- Ta4Pd intermetallic (P4/nmm, No. 129): r2SCAN formation energy from the elements -0.2 eV atom⁻¹
- CaIn2As2O7 (R32, No. 155): r2SCAN average Bader volume per Ca atom 13.1 Å³, average Bader volume per In atom 15.0 Å³, average Bader volume per As atom 20.8 Å³, average Bader volume per O atom 17.4 Å³
- europium gallium oxide (Eu3GaO6) (Cmc21, No. 36): r2SCAN and HSE06 (remark: signs depend on the cell's orientation) piezoelectric coefficient e15 0.05 C m⁻², piezoelectric coefficient e24 0.17 C m⁻², piezoelectric coefficient e31 -0.19 C m⁻², piezoelectric coefficient e32 -0.25 C m⁻², piezoelectric coefficient e33 0.05 C m⁻²
- BaGe2P2 (P42mc, No. 105): r2SCAN + spin-orbit coupling (remark: The undoped crystal's own electrons and holes change the coefficient by 10 μV/K or more up to 10¹⁸ per cm³ at 900 K, and the second set's often at heavier doping and lower temperature too. Those values hang on the gap, and on giving electrons and holes the same relaxation time. r2SCAN usually makes a gap too narrow. HSE06 gives these bands a gap of 1.25 eV) intrinsic Seebeck coefficient at 600 K -74 uV/K, intrinsic Seebeck coefficient at 900 K -93 uV/K
- YMgGaS4 (Imma), at 600 K: r2SCAN frequency at which the normalised accumulated lattice thermal conductivity reaches 50% 49 cm-1, frequency at which the normalised accumulated lattice thermal conductivity reaches 90% 131 cm-1
- Nb2Pd9Bi intermetallic (P4/mmm, No. 123): r2SCAN reflectivity at 450 nm 58 %, reflectivity at 550 nm 62 %, reflectivity at 633 nm 62 %, reflectivity at 650 nm 61 %
- C15 HfFe2: r2SCAN average Bader volume per Hf atom 14.4 Å³, average Bader volume per Fe atom 14.5 Å³
- 1T-PtS2 (P-3m1), P on S's site, in the growth that favours it most: r2SCAN+rVV10 with HSE06 band edges defect formation enthalpy with the Fermi energy at midgap 1.20 eV
- NiGa2GeO6 (C2/c): r2SCAN+U absolute value of eQV_zz/h at the gallium nucleus 23.1 MHz, highest nuclear quadrupole resonance frequency of gallium 12.4 MHz, Ge-site Vzz -7.41 ×10²¹ V/m², germanium electric field gradient (EFG) asymmetry parameter 0.10, absolute value of eQV_zz/h at the germanium nucleus 35.1 MHz, highest nuclear quadrupole resonance frequency of germanium 5.85 MHz
- α-TeO2 (P41212): r2SCAN total (electronic + ionic) dielectric constant 21; vs experimental value: static permittivity = 23.44 (paratellurite, single crystal, 300 K)
- lead oxide (Pb2O3) (P21/c, No. 14), C at the O position, Wyckoff position 4e at (0.06, 0.07, 0.36): HSE06 ε(+3/+4) − Ev 0.43 eV, Ec − ε(+3/+4) 1.56 eV, ε(+2/+3) − Ev 0.49 eV, Ec − ε(+2/+3) 1.50 eV
- RbMnHP3O10 (C2): r2SCAN+U shifted to the HSE06 gap refractive index at 589 nm nearly parallel to a* 1.55, index of refraction along b at a wavelength of 589 nm 1.65, refractive index n for 589 nm light polarised at 7° to the c axis 1.67
- FeS6F2 (P-1), (001) surface, ending in F over Fe and, on the other side, ending in S over S and S: r2SCAN+rVV10 averaged surface energy E_surf 0.27 J m-2, half the trace of the mean surface stress tensor (tensile positive) -0.2 N/m
- (100) brannerite-type ZnV2O6 surface, terminated by a half-occupied layer of Zn, with O beneath: r2SCAN surface energy σ 0.7 J m-2
- Ca2MgPd2 (Immm): r2SCAN spectral width of the indefinite-permittivity range 0.00 eV, mean imaginary dielectric constant ε₂ due to interband transitions at wavelengths of 800 to 2500 nm 25
- CaY3Ag4 intermetallic (P4/mmm, No. 123): r2SCAN plasma energy ħω_p 4.84 eV, vF,rms 5.82 ×10⁵ m/s, product of resistivity and mean free path 12.6 ×10⁻¹⁶ Ω m², ħω_p,min 4.80 eV, largest principal plasma frequency 4.91 eV, ρ × λ (best axis) 12.4 ×10⁻¹⁶ Ω m²
- Ca4SSe3 (Cmmm, No. 65), biaxially strained by -2.4% in the (001) plane: r2SCAN total (electronic + ionic) dielectric constant 11
- Ag3S2Br2 (C2/m, No. 12): r2SCAN real part of the dielectric function at 633 nm 2.7, imaginary part of the relative permittivity at 633 nm 1.3
- TaNb2W3 intermetallic (P4/mmm, No. 123): r2SCAN per-atom electron population of the occupied Ta(5d) states 4.0, Ta 5d-band center vs. EF (occupied states) -2.14 eV, per-atom electron population of the occupied Nb(4d) states 4.3, Nb 4d-band center vs. EF (occupied states) -2.09 eV, per-atom electron population of the occupied W(5d) states 5.0, W 5d-band center vs. EF (occupied states) -1.98 eV
- Ac2O3 (P-3m1), at 300 K: r2SCAN lattice heat conductivity 3.8 W/(m K), lattice thermal conductivity without isotope scattering 3.8 W/(m K), phonon thermal conductivity for a grain size of 100 nm 2.9 W/(m K), lattice thermal diffusivity 1.9 mm²/s, CV 1.99 MJ/(m³ K), heat-capacity-weighted anharmonic linewidth (% of frequency) 3.3
- C12H14Br2N2O4Zn (P-1, No. 2): r2SCAN+rVV10 electron effective mass at 5° from [1−10] 13 mₑ, electron effective mass at 12° from [110] 34 mₑ
- NaGaTeO5 (C2/c, No. 15): r2SCAN shifted to the HSE06 gap photon energy at which the direct absorption coefficient reaches 1 μm⁻¹ 4.35 eV, calculated offset of the absorption onset above the band gap 0.65 eV, photon energy at which the direct absorption coefficient reaches 10 μm⁻¹ 4.93 eV, coefficient of direct absorption for 589 nm light 0.00 per μm, limiting efficiency of a 0.5-micrometre-thick solar cell based on the direct absorption spectrum 0.0 %
- Cr2NiPd9 intermetallic (P4/mmm, No. 123): r2SCAN compression modulus 173 GPa
- molybdenum oxide (MoO3) (P63/m, No. 176), interstitial Cu atom: r2SCAN with HSE06 band edges (remark: further charges may be stable) ε(+2/+3) − Ev 0.22 eV, Ec − ε(+2/+3) 4.10 eV, ε(+1/+2) − Ev 1.42 eV, Ec − ε(+1/+2) 2.90 eV, ε(0/+1) − Ev 3.37 eV, donor ionization energy (0/+1) 0.95 eV
- magnesium tantalum niobium nitride (Mg2TaNb3N6) (C2/m, No. 12): r2SCAN per-atom electron population of the occupied Ta(5d) states 3.0, Ta 5d-band center vs. EF (occupied states) -5.37 eV, per-atom electron population of the occupied Nb(4d) states 3.5, Nb 4d-band center vs. EF (occupied states) -4.19 eV, per-atom electron population of the occupied N(2p) states 4.3, N 2p-band center vs. EF (occupied states) -5.34 eV
- magnesium titanium oxide (MgTiO3) (R-3, No. 148), 62% unlike-species pairs, R-3 ordering: SCAN+rVV10 (remark: doubtful: it includes the strain energy of another functional's geometry) formation energy from the elements -3.3 eV atom⁻¹; vs experimental value: MgTiO3 (geikielite, R-3): formation enthalpy = -375.8 kcal/mol
- Al4SbAs3 (P-43m, No. 215), interstitial H atom, at the chemical potential limit most favorable to the defect: r2SCAN+rVV10 with HSE06 band edges formation energy E_f of the defect with charge +1 for a Fermi level at the top of the valence band 1.18 eV, formation energy E_f of the defect with charge -1 for a Fermi level at the top of the valence band 2.45 eV
- Mg(H2PO4)2·2H2O (P21/c, No. 14): r2SCAN+rVV10 energy above hull (E_hull) 0.0 meV atom⁻¹, atomization energy per atom 4.44 eV atom⁻¹, ρ 2.31 g/cc
- InGaB2P3Sb (Cm, No. 8): LDA electronic DOS in a window of about ±0.2 eV centered on the Fermi energy 0.176 states/eV per atom
- Sc3Zr2Sb3 (P63/mcm): r2SCAN per-atom electron population of the occupied Sc(3d) states 1.9, Sc 3d-band center vs. EF (occupied states) -1.58 eV, per-atom electron population of the occupied Zr(4d) states 3.4, Zr 4d-band center vs. EF (occupied states) -1.96 eV, per-atom electron population of the occupied Sb(5s) states 1.5, Sb 5s-band center vs. EF (occupied states) -10.24 eV
- Cs2NpBr2Cl4 (I4/mmm): r2SCAN+rVV10 Np magnetic moment 2.87 μ_B
- Ti4CoCu intermetallic (P4/mmm, No. 123): PBEsol formation energy from the elements -0.2 eV atom⁻¹